Computed values

rVV10 predicts that WSnSe₄ (#156) has a volume of the unit cell (Z = 1) of 148.0 Å³ and a volume per atom of 24.67 Å³.
MACE-MPA-0 (machine-learned potential) predicts that BaPbTi₂O₆ (#25) (remark: doubtful: it relaxed to a cell whose proportions differ from the given one's by over 8%) has a volume of the unit cell of 139.3 Å³, a number of formula units Z of 1 and a volume per atom of 13.93 Å³.
DFT (r2SCAN) predicts that β-moly disilicide (#180) has a volume of the unit cell (Z = 3) of 119.7 Å³ and a volume per atom of 13.30 Å³.
DFT (LDA) predicts that W4S3Se5 (P3m1) has a volume of the unit cell of 223.1 Å³ and a number of formula units Z of 1.
rev-vdW-DF2 gives Sc₂SeTe₂ (#160) a volume of the unit cell (hexagonal axes, Z = 6) of 821.9 Å³.
DFT (r2SCAN) predicts that K₂Sn₂Si₂O₇ (#164) has a volume of the unit cell (Z = 1) of 203.3 Å³.
DFT (r2SCAN) gives TlMo₃S₃ (#176) a volume of the unit cell of 298.8 Å³ and a number of formula units Z of 2.
PET-OMAD-S (machine-learned potential) gives Hf₃ZrO₈ (#25) a volume of the unit cell of 131.1 Å³ and a number of formula units Z of 1.
r²SCAN+rVV10 predicts that Pa₆CBr₁₅ (#229) has a volume of the unit cell of 1345 Å³ and a number of atoms in the cell of 44.
HSE12s+SOC gives CoAu₃Ta₄ (#164) a volume of the unit cell (Z = 1) of 150.7 Å³.
HISS predicts that Mg₅Ag₆In (#71) has a volume of the unit cell (24 atoms) of 447.0 Å³ and a volume per atom of 18.62 Å³.
DFT (r2SCAN) predicts that Ba₃VO₆ (#36) has a volume of the unit cell (Z = 4) of 791.2 Å³.
DFT (r2SCAN) gives Zr8O3N2 (C2/m) a volume of the unit cell of 386.1 Å³ and a number of formula units Z of 2.
DFT (r2SCAN) gives Ca₅Al₂Sb₆ (#55) a volume of the unit cell of 763.1 Å³ and a number of atoms in the cell of 26.
DFT (LDA) predicts that Pd₂SiGeS₈ (#2) has a volume of the unit cell of 211.8 Å³ and a number of formula units Z of 1.
DFT (r2SCAN) gives La₂AgAu₃Ge₄ (#115) a volume of the unit cell of 210.8 Å³, a number of formula units Z of 1 and a volume per atom of 21.08 Å³.
DFT-PBEsol gives InGa2Al3P6 (Cm) a volume of the unit cell (Z = 2) of 506.4 Å³.
PBEsol+D3 gives Mg₅ZnS₆ (#65) a volume of the unit cell (Z = 2) of 411.0 Å³.
DFT-PBE gives ordered Hf₀.₅Zr₀.₅Si (#11) a volume of the unit cell (8 atoms) of 139.6 Å³ and a volume per atom of 17.45 Å³.
DFT-PBEsol gives LiCd₂GaS₄ (#82) a volume of the unit cell (Z = 2) of 354.2 Å³.
DFT (LDA) predicts that AlBN₂ (#164) has a volume of the unit cell (8 atoms) of 94.58 Å³ and a volume per atom of 11.82 Å³.
hybrid DFT (HSE06) predicts that PbCd₃S₄ (#6) has a volume of the unit cell (8 atoms) of 221.1 Å³.
r²SCAN+D4 gives Si2I2Br3 (P-1) a volume of the unit cell (Z = 2) of 530.5 Å³ and a volume per atom of 37.89 Å³.
DFT (r2SCAN) gives Y₂AlSi (#11) a volume of the unit cell (8 atoms) of 188.0 Å³.
PET-OMat-S (machine-learned potential) predicts that TaRhCuPt₃ (#160) has a volume of the unit cell (hexagonal axes) of 279.2 Å³ and a number of atoms in the cell of 18.
MS2 gives CaAu₄ZnIn (#119) a volume of the unit cell (Z = 2) of 265.2 Å³.
DFT-PBEsol gives thortveitite (scandium pyrosilicate) (#12) a volume of the unit cell of 252.0 Å³ and a number of atoms in the cell of 22.
DFT (r2SCAN) predicts that TlAu(CN)₄ (#88) has a volume of the unit cell (Z = 4) of 770.4 Å³.
DFT-PBEsol gives B2 TiCo (#221) a volume of the unit cell (2 atoms) of 25.39 Å³ and a volume per atom of 12.70 Å³.
r²SCAN+rVV10 predicts that ScInS₃ (#141) has a volume of the unit cell of 1846 Å³, a number of atoms in the cell of 80 and a volume per atom of 23.08 Å³.
TPSS gives MoW₂N₃ (#190) a volume of the unit cell of 122.6 Å³ and a number of atoms in the cell of 12.
PBE+D3 gives 1T-CrTe2 (P-3m1) (remark: D3 may have made this false) a volume of the unit cell (3 atoms) of 72.24 Å³.